## orthorhombic mercury beryllium telluride (Hg$_{2}$BeTe$_{3}$) in No. 36, Te vacancy defect, site 8b at 0.15 0.19 0.39, in the growth that favours it most
r2SCAN+rVV10 with HSE06 band edges results
midgap formation energy: 1.22 eV

## rhombohedral SrZr$_{4}$As$_{6}$O$_{24}$ in No. 148, hole transport
HSE06 + SOC results
remark: The holes are so heavy that they may hop rather than move in bands, which the calculation assumes
thermopower at 900 K for a doping level of 1e+18 cm⁻³: 857 uV/K
thermopower at 900 K for a doping level of 1e+19 cm⁻³: 659 uV/K
thermopower at 900 K for a doping level of 1e+20 cm⁻³: 460 uV/K
thermopower at 900 K for a doping level of 1e+21 cm⁻³: 263 uV/K

## trigonal P$_{2}$TeO$_{6}$F$_{2}$ in No. 147, conduction electrons
r2SCAN + SOC results
remark: The electrons are so heavy that they may hop rather than move in bands, which the calculation assumes
thermopower at 600 K for a doping level of 1e+18 cm⁻³: -778 uV/K
thermopower at 600 K for a doping level of 1e+19 cm⁻³: -580 uV/K
thermopower at 600 K for a doping level of 1e+20 cm⁻³: -381 uV/K
thermopower at 600 K for a doping level of 1e+21 cm⁻³: -182 uV/K

## triclinic C$_{12}$H$_{11}$Cl$_{2}$N$_{3}$Zn in No. 2
r2SCAN+rVV10 results
average Zn Bader charge: 1.19 e
average C Bader charge: 0.21 e
average N Bader charge: -1.34 e
average H Bader charge: 0.15 e
average Cl Bader charge: -0.68 e

## MgLaNi4 in F-43m
r2SCAN+rVV10 results
cell volume per atom: 14.6 Å³/atom

## monoclinic Ag$_{6}$Te$_{2}$Se in No. 12
r2SCAN meta-GGA results
remark: has imaginary modes; may be too low, without LO-TO splitting
maximum phonon frequency: 159 1/cm

## triclinic BiCoO$_{5}$As in No. 2
r2SCAN+U results
heat capacity per unit mass at constant volume and 298 K: 0.361 J/g·K

## BaNiO3 (10-10)/Ba2ZrO4 (110) interface, fit 2
r2SCAN+rVV10 results
work of separation: 0.740 J/m^2
minimum distance across the interface d$_{min}$: 2.60 angstrom
interface dipole Δ: -1.24 eV

## tetragonal strontium rhodium zinc germanide (Sr$_{2}$Rh$_{4}$ZnGe$_{3}$) in No. 115
r2SCAN meta-GGA results
Drude plasma frequency: 3.88 eV
root-mean-square Fermi velocity: 5.22 ×10⁵ m/s
electrical resistivity times electron MFP: 17.4 ×10⁻¹⁶ Ω m²
lowest Drude plasma frequency: 3.05 eV
Drude plasma energy (maximum over directions): 4.23 eV
ρ × λ (best axis): 14.5 ×10⁻¹⁶ Ω m²

## monoclinic zirconium rhenium tin sulfide (ZrReSn$_{2}$S$_{8}$) in No. 12
DFT (PBEsol) results
bulk modulus B: 34 GPa

## cubic ordered Mg$_{0.75}$Zn$_{0.25}$Se in No. 215
HSE06 hybrid DFT results
calculated minimum direct band gap: 3.206 eV

## rhombohedral AgAsF$_{6}$ in No. 148
r2SCAN meta-GGA results
wavenumber of the highest-lying longitudinal polar phonon: 728 1/cm

## YTaN2 in Pnma
r2SCAN meta-GGA results
imaginary dielectric function ε$_{2}$ (interband only) at 3 eV: 7.4
imaginary dielectric function ε$_{2}$ (interband only) at 5 eV: 8.0

## rhombohedral lanthanum molybdenum oxide (La$_{6}$MoO$_{12}$) in No. 148, O-site C, site 18f at 0.04 0.18 0.89
HSE06 hybrid DFT results
(+4/+3) level relative to the valence band maximum: 1.10 eV
(+4/+3) level's depth below the conduction band minimum: 2.62 eV
(+3/+2) level relative to the valence band maximum: 1.50 eV
(+3/+2) level's depth below the conduction band minimum: 2.22 eV

## orthorhombic Mn$_{6}$O$_{5}$F$_{7}$ in No. 38
r2SCAN+U results
total magnetic moment per atom: 0.00 μB/atom

## monoclinic silver scandium vanadium oxide (AgScV$_{2}$O$_{7}$) in No. 5, conduction electrons
r2SCAN + SOC results
thermopower at room temperature for a doping level of 1e+18 cm⁻³: -693 uV/K
thermopower at room temperature for a doping level of 1e+19 cm⁻³: -495 uV/K
thermopower at room temperature for a doping level of 1e+20 cm⁻³: -300 uV/K
thermopower at room temperature for a doping level of 1e+21 cm⁻³: -129 uV/K

## trigonal Er$_{2}$O$_{2}$CN$_{2}$ in No. 164
r2SCAN meta-GGA results
band center of the strongest IR absorption: 2140 1/cm
I$_{IR}$ of the strongest band: 3442 km/mol
total infrared intensity: 7126 km/mol
wavenumber of the highest-lying longitudinal polar phonon: 2236 1/cm

## rhombohedral lanthanum osmium hydride (LaOsH$_{6}$) in No. 166
SCAN+rVV10 results
cell volume per atom: 9.3 Å³/atom

## rhombohedral potassium platinum plutonium oxide (K$_{2}$Pt$_{3}$PuO$_{12}$) in No. 166
r2SCAN meta-GGA results
NN Pt–O separation: 1.95 angstrom
NN Pu–O separation: 1.99 angstrom
NN K–O separation: 2.89 angstrom

## monoclinic Th$_{4}$GeAsS$_{2}$ in No. 10
r2SCAN+rVV10 results
per-atom electron population of the occupied Th(6d) states: 2.7
band center ε_6d − E$_{F}$ of occupied Th states: -3.12 eV
per-atom electron population of the occupied Th(5f) states: 0.6
band center ε_5f − E$_{F}$ of occupied Th states: -1.85 eV
per-atom electron population of the occupied Ge(4s) states: 1.2
band center ε_4s − E$_{F}$ of occupied Ge states: -8.32 eV

## trigonal ordered Mg$_{1.5}$Zn$_{0.5}$Au(11$\bar{2}$0) in No. 164
r2SCAN meta-GGA results
E$_{surf}$: 0.87 J/m^2

## tetragonal Sc$_{2}$Ni$_{2}$In intermetallic in No. 127
r2SCAN+rVV10 results
ω$_{p}$,mid/ω$_{p}$,max (principal values): 0.58
planar-surface α$_{s}$: 38 %
visible light transmission (VLT) at 10 nm film thickness: 26 %
plasmonic quality factor −ε$_{1}$/ε$_{2}$ at 633 nm: 0.18
reflectance at 633 nm: 57 %
polarised reflectance contrast ΔR at 633 nm: 1 points

## LaRhAl2 in Cmcm
r2SCAN meta-GGA results
DOS at the Fermi level: 0.52 per eV per atom

## cubic mercury fluoride (HgF) in No. 225
r2SCAN+D3(BJ) results
density of states within about 0.2 eV of the Fermi energy: 0.429 states/eV per atom
mean carrier speed at the Fermi energy: 5.867 10⁵ m/s
ΔE (vs. I4/mmm phase): 419.6 meV/atom

## hexagonal zirconium chromium arsenide (Zr$_{6}$CrAs$_{2}$) in No. 189
SevenNet-0 (machine-learned potential) results
E$_{form}$: -0.59 eV atom⁻¹

## orthorhombic niobium vanadium oxide (NbVO$_{5}$) in No. 62
r2SCAN+rVV10 results
cell volume per atom: 16.4 Å³/atom

## monoclinic AgInO$_{5}$Se in No. 15, hole transport
r2SCAN + SOC results
remark: The undoped crystal's own electrons and holes change the coefficient by 10 μV/K or more up to 10¹⁹ per cm³ at 900 K, and the second set's often at heavier doping and lower temperature too. Those values, of which some even have their sign reversed, hang on the gap, and on giving electrons and holes the same relaxation time. r2SCAN usually makes a gap too narrow. HSE06 gives these bands a gap of 2.26 eV
thermopower at room temperature for a doping level of 1e+18 cm⁻³: 658 uV/K
thermopower at room temperature for a doping level of 1e+19 cm⁻³: 460 uV/K
thermopower at room temperature for a doping level of 1e+20 cm⁻³: 265 uV/K
thermopower at room temperature for a doping level of 1e+21 cm⁻³: 94 uV/K

## rhombohedral barium lead fluoride (BaPbF$_{6}$) in No. 148, conduction electrons
HSE06 + SOC results
thermopower at room temperature for a doping level of 1e+18 cm⁻³: -462 uV/K
thermopower at room temperature for a doping level of 1e+19 cm⁻³: -267 uV/K
thermopower at room temperature for a doping level of 1e+20 cm⁻³: -102 uV/K
thermopower at room temperature for a doping level of 1e+21 cm⁻³: -25 uV/K

## tetragonal Sr$_{4}$AsS$_{2}$Cl in No. 139
r2SCAN+rVV10 results
conduction-band density-of-states effective mass: 0.75 m₀
conduction-band effective DOS at room temperature: 1.6e+19 per cm³
splitting between the lowest and second-lowest conduction bands: 0.00 eV
effective mass of a hole (m*$_{h}$): 0.58 m₀
hole DOS effective mass: 0.97 m₀
valence band effective density of states N$_{v}$ at room temperature: 2.4e+19 per cm³

## ScCd2 in P6/mmm
DFT (PBEsol) results
density of states within about 0.2 eV of the Fermi energy: 0.737 states/eV per atom
mean carrier speed at the Fermi energy: 4.865 10⁵ m/s
Voigt–Reuss–Hill shear modulus: 38.90 GPa
Young's modulus (Voigt–Reuss–Hill average): 99.12 GPa
elastic stiffness coefficient c$_{11}$: 149.7 GPa
elastic stiffness coefficient c$_{12}$: 53.55 GPa

## SnS in Cmc21, (150) surface, ending in Sn over S and Sn, from the bulk band edges
r2SCAN+rVV10 results
surface ionisation energy: 4.56 eV
observed: SnS (Pnma): surface ionisation energy 4.71 eV (single crystal, 300 K, XPS)

## tetragonal titanium phosphide (TiP$_{2}$) in No. 140, (110) slab, slab: large
the study of adsorption in BEEF-vdW (on RPBE's structures) results
σ(E$_{ads}$) of CO from the BEEF-vdW ensemble: 0.15 eV